Calculated properties

hexagonal Zn5Ca in P6/mmm
functional: PBE
unit cell volume (Z = 1): 107.3 Å³